Calculated properties

TiPt5Au3 (Imm2) by EAM (force field) -> cell volume V 286.0 Å³, number of formula units Z 2, volume per atom 15.89 Å³
Mo5RuH5 (P3m1) by DFT-r2SCAN -> cell volume V (11 atoms) 100.8 Å³
SnSSe (C2/m) by PBE+D3(BJ) -> cell volume V (12 atoms) 288.6 Å³
Ag by SCC-DFTB (tight binding) -> cell volume V 77.04 Å³, number of atoms in the cell 4